Simulation summary

formula & space group & system & functional & result \\
\hline
monoclinic CsTlRu$_2$O$_8$ & C2/m & - & DFT (r2SCAN) & maximum spin moment within an atomic sphere 0.38 Bohr magnetons \\
monoclinic AgAsBr$_4$ & C2/c & - & r²SCAN+rVV10 & electron effective mass m* 1.70 m_e \\
triclinic CuUF$_6$ & P-1 & - & r²SCAN+U & magnitude of the spin contribution to the copper magnetic moment in the presence of SOC 0.68 Bohr magnetons; magnitude of the spin contribution to the uranium magnetic moment in the presence of SOC 1.43 Bohr magnetons; total spin magnetic moment with spin-orbit coupling 0.90 μB per formula unit \\
NbNi8 & I4/mmm & +1.5% biaxial strain in the (100) plane, other dimensions held & SevenNet-l3i5 (machine-learned potential) & energy difference ΔE with respect to the unstrained lattice 6.683 meV atom⁻¹; mean in-plane stress σ$_∥$ (positive = tensile) 6.007 GPa \\